DFT results

r2SCAN gives Ti2V4Al3 (C2/m) an E_above_hull of 90 meV/atom, an atomisation energy per atom of 4.56 eV atom⁻¹, an electronic density of states at the Fermi level N(EF) of 0.65 per eV per atom, an unenhanced Sommerfeld coefficient γ of 13.68 mJ/(mol K²) and a ρ of 4.61 g/cm³.

r2SCAN gives Zn7Ga12Al (R-3) an E_above_hull of 108 meV/atom, an atomisation energy per atom of 2.29 eV atom⁻¹, an electronic density of states at the Fermi level N(EF) of 0.34 per eV per atom, an unenhanced Sommerfeld coefficient γ of 16.0 mJ/(mol K²) and a ρ of 6.25 g/cm³.

PBEsol+DMFT gives Ti4AlN3 (P6_3/mmc) a Sommerfeld coefficient γ of 3.216 mJ/(mol K²). As measured, it has a Sommerfeld coefficient of 8.08 mJ/(mol K²).

PBEsol+DMFT predicts that Ir5Mn (Pm) (at 4 GPa) has a Sommerfeld coefficient γ of 26.226 mJ/(mol K²).

r2SCAN predicts that hexagonal Mn3Ge (P63/mmc) has a vibrational entropy at 50 K of 8.0 J/(mol K), a vibrational entropy at 100 K of 36.4 J/(mol K), a vibrational entropy at 200 K of 88.8 J/(mol K), a vibrational entropy at 298 K of 125.2 J/(mol K), a vibrational entropy at 600 K of 192.8 J/(mol K) and a vibrational entropy at 1000 K of 243.2 J/(mol K).

r2SCAN+U predicts that MgZn2Cr3O8 (R-3m) has an E_above_hull of 9 meV/atom, an electronic density of states at the Fermi level N(EF) of 0.15 per eV per atom, an unenhanced Sommerfeld coefficient γ of 4.9 mJ/(mol K²) and a ρ of 5.07 g/cm³.

PBEsol+DMFT predicts that MoAl5 (R-3c) has a Sommerfeld coefficient γ of 4.056 mJ/(mol K²).

PBEsol+DMFT gives Ni3GeSe4 (Pmm2) a Sommerfeld coefficient γ of 26.176 mJ/(mol K²).

r2SCAN gives KPF6 (R-3) a vibrational entropy at 50 K of 28.0 J/(mol K), a vibrational entropy at 100 K of 68.8 J/(mol K), a vibrational entropy at 200 K of 133.6 J/(mol K), a vibrational entropy at 298 K of 185.6 J/(mol K), a vibrational entropy at 600 K of 301.6 J/(mol K) and a vibrational entropy at 1000 K of 396.8 J/(mol K).

r2SCAN predicts that Zr4C2SbSe (P-6m2) has an E_above_hull of 8 meV/atom, an atomisation energy per atom of 6.53 eV atom⁻¹, an electronic density of states at the Fermi level N(EF) of 0.37 per eV per atom, an unenhanced Sommerfeld coefficient γ of 7.04 mJ/(mol K²), a ρ of 7.08 g/cm³ and a formation energy E_f calculated with spin–orbit coupling (SOC) of -1.146 eV atom⁻¹.

PBEsol+DMFT predicts that Rh2NiCu4 (I4/mmm) has a Sommerfeld coefficient γ of 31.150 mJ/(mol K²).

PBEsol+DMFT gives Ta6NbWC4N4 (Fmm2) a Sommerfeld coefficient γ of 16.08 mJ/(mol K²).

r2SCAN predicts that Sr2CoRh2 (Immm) has an E_above_hull of 52 meV/atom, an atomisation energy per atom of 3.98 eV atom⁻¹, an electronic density of states at the Fermi level N(EF) of 0.57 per eV per atom, an unenhanced Sommerfeld coefficient γ of 6.75 mJ/(mol K²) and a ρ of 6.64 g/cm³.

r2SCAN gives Ni2Ru3Ir6 (P-1) an E_above_hull of 58 meV/atom, an atomisation energy per atom of 6.43 eV atom⁻¹, an electronic density of states at the Fermi level N(EF) of 1.03 per eV per atom, an unenhanced Sommerfeld coefficient γ of 26.7 mJ/(mol K²), a ρ of 17.68 g/cm³ and a formation energy E_f calculated with spin–orbit coupling (SOC) of 0.009 eV atom⁻¹.

r2SCAN gives NbVSnC (P-3m1) an E_above_hull of 34 meV/atom, an atomisation energy per atom of 5.92 eV atom⁻¹, an electronic density of states at the Fermi level N(EF) of 0.52 per eV per atom, an unenhanced Sommerfeld coefficient γ of 4.92 mJ/(mol K²), a ρ of 7.73 g/cm³ and a formation energy E_f calculated with spin–orbit coupling (SOC) of -0.424 eV atom⁻¹.

r2SCAN predicts that Y4Mg3 (P6/mmm) has an E_above_hull of 100 meV/atom, an atomisation energy per atom of 3.08 eV atom⁻¹, an electronic density of states at the Fermi level N(EF) of 1.54 per eV per atom, an unenhanced Sommerfeld coefficient γ of 25.34 mJ/(mol K²) and a ρ of 3.51 g/cm³.